## Ga<sub>2</sub>IBr<sub>3</sub> in Cm
r2SCAN+D3(BJ) results
mean electron mass: 0.41 electron masses

## Na<sub>2</sub>NiAlO<sub>4</sub> in P2/m
r2SCAN+U results
mean electron mass: 1.50 electron masses

## zirconium trisulfide in Cmcm, [001] axis strained uniaxially by +0.5%
EV93 results
mean electron mass: 0.81 electron masses

## AlPoCl in Pnnm
r2SCAN+rVV10 results
mean electron mass: 0.29 electron masses

## K2NpSnO6 in Fm-3m
DFT (r2SCAN) results
mean electron mass: 1.30 electron masses

## CsBe<sub>2</sub>GaF<sub>8</sub> in R-3m
DFT (r2SCAN) results
mean electron mass: 0.70 electron masses

## MoTeS in P6<sub>3</sub>mc
r2SCAN+rVV10 results
mean electron mass: 0.62 electron masses

## low-temperature monoclinic bismuth phosphate
DFT (r2SCAN) results
mean electron mass: 0.78 electron masses

## BaPb<sub>2</sub>HgF<sub>8</sub> in Pmmm
DFT (r2SCAN) results
mean electron mass: 0.92 electron masses

## Sn<sub>3</sub>Cl<sub>4</sub>Br<sub>2</sub> in P-3m1
DFT-LDA results
mean electron mass: 0.60 electron masses

## Rb<sub>3</sub>La<sub>2</sub>AcTe<sub>6</sub> in C2/m
r2SCAN+rVV10 results
mean electron mass: 0.57 electron masses

## CdPb<sub>4</sub>S<sub>5</sub> in I4/mmm, [100] axis strained uniaxially by -2%
DFT (PBEsol) results
remark: doubtful: the gap is so narrow that the bands may be inverted
mean electron mass: 0.24 electron masses

## tetragonal NaTaO3 in P4/mbm
DFT (r2SCAN) results
mean electron mass: 0.46 electron masses

## Ga<sub>2</sub>AlB<sub>2</sub>N<sub>5</sub> in R3m
HISS results
mean electron mass: 0.40 electron masses

## C<sub>12</sub>H<sub>8</sub>ClNO<sub>5</sub>S in P-1
r2SCAN+rVV10 results
mean electron mass: 5.70 electron masses

## Ba<sub>3</sub>SSe<sub>2</sub> in P-3m1
DFT-LDA results
mean electron mass: 0.38 electron masses